Simulation summary

formula  space group  system  method  remark  result
Ti₇Ta₂C₆  R3̄  -  DFT (r2SCAN)  the magnetic order is undecided  maximum local magnetic moment 0.14 μB; magnetization 0.10 T; abs((N_↑ − N_↓)/(N_↑ + N_↓)) at E_F 38 %; energy change from FM to the most stable non-FM ordering 0.8 meV per magnetic atom
SrCdC₄  Fmmm  -  DFT (r2SCAN)  -  hyperbolic bandwidth 0.36 eV; chroma √(a*² + b*²) 9; L* 79; a* value -1; b* value 9; smallest principal plasma frequency ħω_p 1.41 eV
YScGaN₃  P3m1  -  DFT-PBEsol  -  electron effective mass 0.35 m_0
SbBiSeTe2  R3m  sheet, 2 layers  PBE+D3(BJ)  -  cleaving energy 0.45 J/m²
Tl₂HfF₆  R3m  -  DFT (r2SCAN)  -  cell volume per atom 23.2 A^3/atom
Ta2Pt2S6TeSe  -  sheet  DFT (LDA)  doubtful: it includes the strain energy of another functional's geometry  alloy formation energy referenced to the corresponding TaPtS₃Se and TaPtS₃Te sheets -1.271 meV/atom
as-grown Si:Ga (Ga concentration 10^20 cm⁻³, growth at 650 °C)  -  -  Ours   (r2SCAN)  in holes, at the solubility limit  log10 of the doping limit in cm⁻³ 19.54
HfSiSe  P4/nmm  -  r2SCAN+rVV10  -  hyperbolic bandwidth 0.00 eV; chroma √(a*² + b*²) 3; L* 69; a* value -2; b* value -1; smallest principal plasma frequency ħω_p 1.48 eV
TiSiC₂  P4̄m2  -  GW (G0W0@PBE)  -  computed E_gap 1.18 eV
KVF₃  I4/mcm  -  r2SCAN+U  -  largest altermagnetic band splitting 0.00 eV; average altermagnetic spin splitting 0.001 eV; E(lowest non-altermagnetic order) − E(lowest altermagnetic order) 9.9 meV per magnetic atom
(S4Br2)(BBr3)2  P1  -  r2SCAN+D4  -  cell volume per atom 32.4 A^3/atom
ScSe  Fm3̄m  at the lattice parameters of LaSe  DFT (LDA)  -  DOS near E_F (about ±0.2 eV) 1.040 states/eV per atom; average electron speed at the Fermi level 4.199 10⁵ m/s; Drude plasma energy ħω_p averaged over directions 4.449 eV; ρ_0λ averaged over transport directions 11.51 10⁻¹⁶ Ω m²